SCAN predicts that ZnPt2In3 [No. 160] has a cell volume (hexagonal axes) of 364.9 Å³ and a number of atoms in the cell of 18.
HISS predicts that Ga3AlN2SbP [No. 8] (remark: doubtful: the cell isn't fully relaxed) has a cell volume of 264.3 Å³ and a number of atoms in the cell of 16.
r²SCAN predicts that NaHg2AlS4 [No. 121] has a cell volume of 388.2 Å³ and a number of atoms in the cell of 16.
PBE gives WZ AlAs a cell volume (4 atoms) of 94.19 Å³ and a volume per atom of 23.55 Å³.
r²SCAN predicts that Li2O2 [No. 174] has a cell volume (Z = 7) of 227.9 Å³.
MS0 predicts that K2OsO2Br4 [No. 139] has a cell volume (18 atoms) of 501.5 Å³ and a volume per atom of 27.86 Å³.
PET-OMat-S (machine-learned potential) predicts that Bi4SnTe4 [No. 12] has a cell volume of 645.3 Å³ and a number of atoms in the cell of 18.
r²SCAN predicts that Sr2HgF6 [No. 71] has a cell volume (Z = 2) of 279.4 Å³.
HSE06+D3 predicts that AlSe2 [No. 2] has a cell volume (6 atoms) of 161.2 Å³ and a volume per atom of 26.86 Å³.
PBEsol gives Pb2YTaF12 [C222] a cell volume (Z = 2) of 460.1 Å³ and a volume per atom of 14.38 Å³.
AM05 predicts that ordered MgSi0.5Ge0.5Sb2 [No. 82] has a cell volume (16 atoms) of 493.5 Å³ and a volume per atom of 30.84 Å³.
optB88-vdW predicts that TiRh2Sn [No. 71] has a cell volume (Z = 2) of 126.5 Å³ and a volume per atom of 15.82 Å³.